{"compound": "tetragonal TaRh2Al3", "space_group": "P4/mmm", "method": "mBEEF", "density of states within about 0.4 eV of the Fermi energy [states/eV per atom]": 0.327}
{"compound": "monoclinic BiIn3S6", "space_group": "P21/m", "method": "HISS+SOC", "calculated minimum direct band gap [eV]": 2.376}
{"compound": "In2Al4PSb5", "space_group": "Cm", "system": "-1.2% biaxial strain in the (001) plane", "method": "HSE06", "calculated energy gap [eV]": 1.06}
{"compound": "orthorhombic Hf5Mo", "space_group": "Cmmm", "system": "fixed Ta5Mo cell", "method": "HSE06", "density of states within about 0.2 eV of the Fermi energy [states/eV per atom]": 0.790}
{"compound": "tetragonal Sn3O", "space_group": "P4/mmm", "method": "HSE06", "calculated energy gap [eV]": 0.00}
{"compound": "triclinic La2Si3", "space_group": "P-1", "method": "r²SCAN", "average QTAIM charge of La [e]": 1.40, "average QTAIM charge of Si [e]": -0.93}
{"compound": "Na2BaPa2O7", "space_group": "I4/mmm", "method": "r2SCAN shifted to the HSE06 gap", "long-wavelength refractive index": 1.87, "ion-clamped dielectric constant": 3.51, "refractive index at 589 nm": 1.91, "Δn (long-wavelength limit)": 0.040, "refractive-index anisotropy at 589 nm": 0.040, "Abbe no.": 37}
{"compound": "orthorhombic In3AlAs2Sb2", "space_group": "Pmm2", "system": "uniaxially strained by +2% along [010]", "method": "r²SCAN", "lattice parameter a [Å]": 4.394, "lattice parameter b [Å]": 4.506, "lattice parameter c [Å]": 12.30, "theoretical density [g/cm^3]": 5.213, "mean nearest-neighbor separation [Å]": 2.671, "minimum distance from Sb to its nearest neighbors [Å]": 2.686}
{"compound": "hexagonal LaMgCu2", "space_group": "P63/mmc", "method": "r²SCAN", "cell volume per atom [Å³/atom]": 20.9}
{"compound": "Mn3Fe on amorphous HfO2", "method": "r²SCAN", "remark": "a learned potential made the glass", "work function Φ of the detached electrode [eV]": 4.313, "work of separation W_sep without relaxation [J m-2]": 2.898}
{"compound": "hexagonal La3NiSn", "space_group": "P63/mmc", "method": "r²SCAN", "optical reflectivity R at 450 nm [%]": 47, "optical reflectivity R at 550 nm [%]": 56, "optical reflectivity R at 633 nm [%]": 58, "optical reflectivity R at 650 nm [%]": 57}
{"compound": "cubic BaSnF6", "space_group": "Fm-3m", "method": "SCAN+rVV10", "formation energy per atom [eV per atom]": -3.29}
{"compound": "rhombohedral In3GaSe2S2", "space_group": "R3m", "system": "ε_biax = +2% in the (0001) plane, all other strains zero", "method": "MGGAC", "calculated energy gap [eV]": 1.52}
{"compound": "scheelite-type YVO4", "space_group": "I41/a", "system": "O vacancy, in the growth that favours it most", "method": "r2SCAN with HSE06 band edges", "ΔE_f(q = +2) with the Fermi energy at the VBM [eV]": -4.59, "ΔE_f(q = 0) with the Fermi energy at the VBM [eV]": 2.27}
{"compound": "tetragonal HfMoO5", "space_group": "P41212", "method": "r2SCAN+rVV10", "theoretical density [g/cm^3]": 5.27, "ΔE vs. competing phases [meV/atom]": 92, "cohesive energy of the solid [eV per atom]": 6.61}
{"compound": "triclinic RbCrCl3", "space_group": "P-1", "method": "HSE06", "ion-clamped dielectric constant": 2.87, "n": 1.69, "linear birefringence": 0.084, "R (below E_g)": 0.066, "α_e [Å³ per formula unit]": 11.9}
{"compound": "rhombohedral BaIr6Al12", "space_group": "R-3m", "method": "r²SCAN", "principal component of the electric field gradient at the barium site [×10²¹ V/m²]": 4.94, "EFG asymmetry (Ba)": 0.00, "Ba quadrupolar coupling magnitude [MHz]": 28.2, "highest nuclear quadrupole resonance frequency of barium [MHz]": 14.1}
{"compound": "rhombohedral CuRuO2", "space_group": "R-3m", "method": "LDA", "magnetization M [μB per atom]": 0.00}
{"compound": "FeCd2Ag", "space_group": "P4/mmm", "method": "MACE-MPA-0 (machine-learned potential)", "formation energy per atom [eV per atom]": 0.16}
{"compound": "tetragonal TiNbSb", "space_group": "I4/mmm", "method": "r²SCAN", "average QTAIM charge of Ti [e]": 1.14, "average QTAIM charge of Nb [e]": 0.30, "average QTAIM charge of Sb [e]": -1.44}
{"compound": "cubic LaYB12", "space_group": "Fm-3m", "method": "r²SCAN", "average QTAIM charge of La [e]": 1.76, "average QTAIM charge of Y [e]": 1.93, "average QTAIM charge of B [e]": -0.31}
{"compound": "rhombohedral Mg2PtZn3", "space_group": "R-3m", "method": "PBEsol", "remark": "without LO-TO splitting", "highest optical phonon frequency at Γ [cm⁻¹]": 299}
{"compound": "hexagonal Nb3Se4", "space_group": "P63/m", "method": "r²SCAN", "ε_1 at 633 nm": 12, "imaginary part of the dielectric function at 633 nm": 10}
{"compound": "PbY2O2", "space_group": "I4/mmm", "method": "r²SCAN", "electronic density of states N(E_F) with SO coupling [per eV per atom]": 0.28}
{"compound": "trigonal Mg4SnZnO6", "space_group": "P-3m1", "method": "PBEsol", "c13 [GPa]": 80.25, "c33 [GPa]": 321.8, "c44 [GPa]": 46.80, "median optical transition energy [eV]": 3.542, "ν (Hill average)": 0.297, "polycrystalline longitudinal sound velocity [km s⁻¹]": 6.954}
{"compound": "tetragonal MgAs4", "space_group": "P41212", "system": "n-type carriers", "method": "r2SCAN with spin–orbit coupling", "remark": "The undoped crystal's own electrons and holes change the coefficient by 10 μV/K or more up to 10¹⁸ per cm³ at 900 K, and the second set's often at heavier doping and lower temperature too. Those values hang on the gap, and on giving electrons and holes the same relaxation time. r2SCAN usually makes a gap too narrow. HSE06 gives these bands a gap of 1.45 eV", "peak thermoelectric power factor per relaxation time at 300 K [×10¹⁰ W/(m K² s)]": 8.0, "peak thermoelectric power factor per relaxation time at 600 K [×10¹⁰ W/(m K² s)]": 22, "peak thermoelectric power factor per relaxation time at 900 K [×10¹⁰ W/(m K² s)]": 43}
{"compound": "monoclinic HgGa2S2Se2", "space_group": "C2", "system": "at p = 1 GPa", "method": "r²SCAN", "remark": "without LO-TO splitting", "highest optical phonon frequency at Γ [cm⁻¹]": 353}
{"compound": "orthorhombic Ag2GaAl6", "space_group": "Immm", "method": "r²SCAN", "unscreened free-electron (Drude) plasma energy [eV]": 8.77, "lowest of the three principal unscreened plasma energies [eV]": 7.99, "lowest plasmon energy [eV]": 14.98, "−ε_1/ε_2 at 633 nm": 1.2, "solar absorptance α_s (opaque) [%]": 15, "luminous transmittance T_lum for a 10 nm thin film [%]": 11}
{"compound": "cubic Ra2InSbO6", "space_group": "Fm-3m", "method": "HSE06", "calculated E_g^dir [eV]": 2.18, "calculated SOC-corrected band gap [eV]": 2.18, "calculated min. direct gap (incl. SOC) [eV]": 2.18}
{"compound": "orthorhombic HgIn4Te3(100) surface", "space_group": "Pmn21", "system": "top layer In, then 2 Te", "method": "r2SCAN+rVV10", "work function [eV]": 4.68}
{"compound": "monoclinic Nb2NiS6", "space_group": "C2/m", "method": "r2SCAN+rVV10", "volume-normalised absorption cross-section of a small spherical particle in water over 400–700 nm [μm²/μm³]": 8.9, "volume-normalised absorption cross-section of a small spherical particle in water over 700–1350 nm [μm²/μm³]": 3.7}
{"compound": "tetragonal Li4CuV5O15Cl", "space_group": "P4", "method": "r2SCAN+U", "mean Li Bader volume [Å^3]": 3.8, "mean Cu Bader volume [Å^3]": 9.2, "mean V Bader volume [Å^3]": 7.6, "mean O Bader volume [Å^3]": 17.9, "mean Cl Bader volume [Å^3]": 25.0}